Compound & Symmetry & Case & Functional & Remark & Result \\
\hline
Ni$_{7}$Co$_{2}$O$_{9}$ & Fm$\bar{3}$m & - & r²SCAN & - & volumetric mass density 6.81 g/cm3; decomposition energy (negative if stable) 31 meV per atom; cohesive energy 4.90 eV atom⁻¹ \\
BaZn2(AsO4)2 & R-3 & - & r²SCAN & - & CBM effective mass 0.40 m₀ \\
BaAl$_{2}$Sn$_{2}$ & P4/nmm & - & r²SCAN & - & unscreened Drude plasma energy 5.35 eV; lowest bare plasma energy over all polarisations 1.60 eV; first (lowest) plasmon energy 11.86 eV; solar absorptance of an opaque sample 39 %; visible light transmission (VLT) through a 10 nm film 17 %; hyperbolic window width 0.69 eV \\
BaY$_{4}$Si$_{5}$O$_{17}$ & P2$_{1}$/m & - & r²SCAN & - & CBM effective mass 0.51 m₀ \\
SrCd$_{2}$As$_{2}$ & P$\bar{3}$m1 & - & HSE06 + spin-orbit coupling & - & intrinsic thermopower at 600 K -471 μV K⁻¹; intrinsic thermopower at 900 K -324 μV K⁻¹ \\
YNiAl$_{4}$Ge$_{2}$ & R$\bar{3}$m & (0001) surface plane, terminated by a half layer of Y over Ge & r²SCAN & - & scalar surface stress ½ Tr f (positive if tensile) 0.3 N/m \\
Er$_{3}$Si$_{5}$(11$\bar{2}$1)/Si(001) contact with Sb dopant atoms on interfacial Si sites & - & 0.42×10¹⁴ per cm² & r²SCAN & a nearly equal site gives another shift; an idealized interface; this method failed its lab check & n-SBH shift relative to the undoped interface -0.09 eV \\
ErAsTe & Pnma & at 600 K & r²SCAN & - & lattice contribution to the thermal conductivity 2.1 W m⁻¹ K⁻¹; k$_{L}$ (no isotope scattering) 2.1 W m⁻¹ K⁻¹; lattice thermal conductivity including grain-boundary scattering (100 nm grains) 1.7 W m⁻¹ K⁻¹; thermal diffusivity α (lattice only) 1.3 mm²/s; isochoric heat capacity per unit volume 1.66 MJ/(m³ K); specific-heat-weighted anharmonic phonon linewidth in percent of frequency 2.2 \\
Na$_{3}$Ac$_{2}$NpTe$_{6}$ & C2/m & - & r2SCAN+rVV10 & - & EFG tensor eigenvalue V$_{zz}$ for Ac 3.77 ×10²¹ V/m²; Ac quadrupolar asymmetry parameter η$_{Q}$ 0.44 \\
LiDyGe & P$\bar{6}$2m & - & r2SCAN + spin-orbit coupling & The undoped crystal's own electrons and holes change the coefficient by 10 μV/K or more up to 10²⁰ per cm³ at 300 K, up to 10²⁰ at 600 K and up to 10²¹ at 900 K, and the second set's often at heavier doping and lower temperature too. Those values, of which some even have their sign reversed, hang on the overlap, and on giving electrons and holes the same relaxation time. r2SCAN can close a real gap. In the DFT code and without spin-orbit coupling, HSE06 gives these bands no gap & thermoelectric power of the undoped crystal parallel to the a axis at 300 K 5 μV K⁻¹; thermoelectric power of the undoped crystal parallel to the a axis at 600 K 25 μV K⁻¹; thermoelectric power of the undoped crystal parallel to the a axis at 900 K 39 μV K⁻¹; Seebeck coefficient along c at zero doping and T = 300 K -62 μV K⁻¹; Seebeck coefficient along c at zero doping and T = 600 K -60 μV K⁻¹; Seebeck coefficient along c at zero doping and T = 900 K -53 μV K⁻¹ \\
ZnBe$_{2}$Se$_{3}$ & Cc & antisite Be on the Zn sublattice, in the growth that favours it most & r2SCAN with HSE06 band edges & - & ΔH$_{f}$ (E$_{F}$ = E$_{VBM}$ + E$_{g}$/2) 0.04 eV \\
melt-quenched amorphous SnO$_{2}$-ZnO-In$_{2}$O$_{3}$ (43.6 mol% ZnO and 11.7 mol% In$_{2}$O$_{3}$, balance SnO$_{2}$) & - & - & r2SCAN with HSE06's shift & a learned potential made the glass & RI at 633 nm 2.091 \\